{"compound": "Ga3Hf5", "space_group": "P6_3/mcm", "method": "r2SCAN", "largest atom-resolved magnetic moment [μ_B]": 0.16, "μ_0M_s [T]": 0.06, "magnitude of the spin polarisation of the Fermi-level density of states [%]": 0.00, "energy gain of the FM state over the most stable alternative spin configuration [meV per magnetic atom]": 5}
{"compound": "SrPrMn2O5F", "space_group": "P21", "method": "r2SCAN", "remark": "4f moments left out", "largest atom-resolved magnetic moment [μ_B]": 3.38, "μ_0M_s [T]": 0.77, "magnitude of the spin polarisation of the Fermi-level density of states [%]": 100, "energy gain of the FM state over the most stable alternative spin configuration [meV per magnetic atom]": 20}
{"compound": "ZnCoO3", "space_group": "C2/c", "method": "HSE06", "largest atom-resolved magnetic moment [μ_B]": 0.85, "μ_0M_s [T]": 0.00, "energy gain of the FM state over the most stable alternative spin configuration [meV per magnetic atom]": -7}
{"compound": "MoCoNi2", "space_group": "Pmmn", "method": "r2SCAN", "largest atom-resolved magnetic moment [μ_B]": 1.52, "μ_0M_s [T]": 0.00, "magnitude of the spin polarisation of the Fermi-level density of states [%]": 0.00, "energy gain of the FM state over the most stable alternative spin configuration [meV per magnetic atom]": -94}
{"compound": "ScTi2O5", "space_group": "Cc", "method": "r2SCAN+U", "largest atom-resolved magnetic moment [μ_B]": 0.62, "μ_0M_s [T]": 0.13, "energy gain of the FM state over the most stable alternative spin configuration [meV per magnetic atom]": 1}
{"compound": "TaUC2", "space_group": "Pnma", "method": "r2SCAN", "largest atom-resolved magnetic moment [μ_B]": 1.06, "μ_0M_s [T]": 0.00, "magnitude of the spin polarisation of the Fermi-level density of states [%]": 0.00, "energy gain of the FM state over the most stable alternative spin configuration [meV per magnetic atom]": -15}
{"compound": "Co16Zr6Si7", "space_group": "Fm-3m", "method": "r2SCAN", "largest atom-resolved magnetic moment [μ_B]": 1.22, "μ_0M_s [T]": 0.00, "magnitude of the spin polarisation of the Fermi-level density of states [%]": 0.00, "energy gain of the FM state over the most stable alternative spin configuration [meV per magnetic atom]": -30}
{"compound": "VCrAlBe3O8", "space_group": "P2_1/m", "method": "r2SCAN+U", "largest atom-resolved magnetic moment [μ_B]": 2.41, "μ_0M_s [T]": 0.00, "energy gain of the FM state over the most stable alternative spin configuration [meV per magnetic atom]": -3.7}
{"compound": "Fe3Mo3GeP2", "space_group": "P-62m", "method": "r2SCAN", "largest atom-resolved magnetic moment [μ_B]": 2.06, "μ_0M_s [T]": 0.00, "magnitude of the spin polarisation of the Fermi-level density of states [%]": 0.00, "energy gain of the FM state over the most stable alternative spin configuration [meV per magnetic atom]": -57.6}
{"compound": "VY7Lu8O24", "space_group": "P-3m1", "method": "r2SCAN0", "remark": "the magnetic order is undecided", "largest atom-resolved magnetic moment [μ_B]": 1.67, "μ_0M_s [T]": 0.04, "energy gain of the FM state over the most stable alternative spin configuration [meV per magnetic atom]": 0.0}
{"compound": "NbSc2O5", "space_group": "Cmcm", "method": "r2SCAN", "remark": "the magnetic order is undecided", "largest atom-resolved magnetic moment [μ_B]": 0.43, "μ_0M_s [T]": 0.00, "energy gain of the FM state over the most stable alternative spin configuration [meV per magnetic atom]": -1}
{"compound": "neodymium manganite", "space_group": "Pnma", "observed": "ordered moment 4.1 μB (orthorhombic perovskite, for Mn, 2 K, A-type antiferromagnetic Mn order, neutron powder diffraction)", "method": "r2SCAN", "remark": "4f moments left out", "largest atom-resolved magnetic moment [μ_B]": 3.39, "μ_0M_s [T]": 0.79, "magnitude of the spin polarisation of the Fermi-level density of states [%]": 100, "energy gain of the FM state over the most stable alternative spin configuration [meV per magnetic atom]": 13}